DFT results

crystal & space group & theory & remark & total magnetic moment [μB/formula unit] \\
\hline
MoS$_{4}$W & Pm & r²SCAN+rVV10 & - & 0.00 \\
CdF$_{10}$Hg$_{4}$Pb$_{2}$ & P4/nmm & r²SCAN & - & 0.00 \\
CdClF$_{3}$Sr & P4/nmm & r²SCAN & - & 0.00 \\
Y16VRh15 & Fm-3m & r²SCAN & - & 0.00 \\
CoTa & Pm-3m & LDA & not the ground state & 0.00 \\
F$_{8}$Fe$_{2}$Mn & I$\bar{4}$2m & WC & not the ground state; doubtful: the result may owe much to the strain of another method's geometry & 14.90 \\
CuSeO4 & Cmcm & HSE06 & other calculations of this phase find no net moment & 1.00 \\
BaO$_{11}$Ta$_{2}$V$_{2}$ & R$\bar{3}$m & r²SCAN+U & - & 0.00 \\
Ge$_{6}$Nb & I4/mmm & r²SCAN & - & 0.00 \\
Ir$_{3}$La$_{2}$P$_{4}$V & P$\bar{4}$m2 & r²SCAN & - & 0.00 \\
GdRuSn & Pnma & PBE+U & another spin order may be lower & 7.24 \\
La$_{2}$N$_{6}$Zr$_{3}$ & C2/m & r²SCAN & - & 0.00 \\
GeSnTe$_{2}$ & Fd$\bar{3}$m & r²SCAN+rVV10 & - & 0.00 \\
Cr$_{2}$O$_{4}$Si & Fddd & PBE0 & in its own antiferromagnetic order & 0.00 \\
L12 FeNi$_{3}$ & Pm$\bar{3}$m & PW91 & - & 4.78 \\
O$_{4}$TiV & Cmmm & RPBE & - & 1.00 \\
CrF$_{6}$Tl & R$\bar{3}$ & LDA+U & another spin order may be lower & 3.00 \\
MgN$_{2}$Ti & R$\bar{3}$m & HSE06 & - & 0.00 \\
BeGeO$_{4}$Pb & I$\bar{4}$ & GGA-PBEsol & - & 0.00 \\
Ni$_{10}$SiSn & C2/m & GGA-PBEsol & another spin order may be lower & 1.40 \\
Te$_{2}$V & C2/m & r²SCAN+rVV10 & - & 1.30 \\
AlFeLu$_{2}$O$_{6}$ & I4/m & GGA-PBE & not the ground state & 4.99 \\
GaLuO$_{3}$ & P6$_{3}$cm & HSE06 & - & 0.00 \\
SbU & Fm$\bar{3}$m & LDA & another spin order may be lower & 2.48 \\